Computed values

We ran r2SCAN+U on NpV₂O₆ (No. 12) and found that its magnetisation μ0M is 0.55 T.

We ran r2SCAN on Co₂AgZn₃ (No. 65) and found that its magnetisation μ0M is 0.45 T and its spin polarization P at the Fermi energy is 20 %.

We ran r2SCAN on Ni₅Pt₆Ge (No. 71) and found that its magnetisation μ0M is 0.42 T and its spin polarization P at the Fermi energy is -64 %.

We ran r2SCAN on VNi₁₅Al₄ (No. 123) and found that its magnetisation μ0M is 0.14 T and its spin polarization P at the Fermi energy is -64 %.

When RaCo₂(AsO₄)₂ (No. 148) is calculated with r2SCAN+U, the magnetisation μ0M is 0.39 T.

We ran r2SCAN+rVV10 on Rb₄Y₃UTe₈ (No. 166) and found that its magnetisation μ0M is 0.058 T.

When Mn₄GeAs₃ (No. 25) is calculated with r2SCAN, the magnetisation μ0M is 1.19 T and the spin polarization P at the Fermi energy is 11 %.

When CoVTe₄ (No. 31) is calculated with r2SCAN+rVV10, the magnetisation μ0M is 0.077 T and the spin polarization P at the Fermi energy is 14 %.

When TaPd₅Al₂ (No. 139) is calculated with r2SCAN, the magnetisation μ0M is 0.018 T and the spin polarization P at the Fermi energy is 18 %.

When Y₉Mg₄Ir (No. 194) is calculated with r2SCAN, the magnetisation μ0M is 0.032 T and the spin polarization P at the Fermi energy is -23 %.

When UNp₂O₆ (No. 71) is calculated with r2SCAN+U, the magnetisation μ0M is 0.77 T.

When HfZrNi2Ge4 (P4mm) is calculated with r2SCAN, the magnetisation μ0M is 0.10 T and the spin polarization P at the Fermi energy is 7 %.

When BaSrZnAl (No. 160) is calculated with r2SCAN+rVV10, the magnetisation μ0M is 0.063 T and the spin polarization P at the Fermi energy is -29 %.

We ran r2SCAN+U on Cs2PuO2Br4 (P21/c) and found that its magnetisation μ0M is 0.075 T.

When Ba₂ThPuS₆ (No. 14) is calculated with r2SCAN+rVV10, the magnetisation μ0M is 0.16 T.

We ran r2SCAN+rVV10 on Fr₂LiYbI₆ (No. 225) and found that its magnetisation μ0M is 0.026 T and its spin polarization P at the Fermi energy is -60 %.

We ran r2SCAN on VNi₆Zn (No. 123) and found that its magnetisation μ0M is 0.074 T and its spin polarization P at the Fermi energy is -74 %.

When Sr₂TiNbO₆ (No. 123) is calculated with r2SCAN+U, the magnetisation μ0M is 0.024 T and the spin polarization P at the Fermi energy is 11 %.

When CrPd₃Pt₄ (No. 139) is calculated with r2SCAN, the magnetisation μ0M is 0.38 T and the spin polarization P at the Fermi energy is 24 %.

We ran r2SCAN on HfAu2 (I4/mmm) and found that its magnetisation μ0M is 0.036 T and its spin polarization P at the Fermi energy is 27 %.

When Na₂CeUCl₈ (No. 10) is calculated with r2SCAN+U, the magnetisation μ0M is 0.13 T.

When In₁₀RhS₁₀ (No. 55) is calculated with r2SCAN+rVV10, the magnetisation μ0M is 0.022 T and the spin polarization P at the Fermi energy is 39 %.

When cubic Laves phase TiCo₂ is calculated with r2SCAN, the magnetisation μ0M is 0.64 T and the spin polarization P at the Fermi energy is -18 %.

We ran r2SCAN on La₅Cu₂Al (No. 140) and found that its magnetisation μ0M is 0.038 T and its spin polarization P at the Fermi energy is 5 %.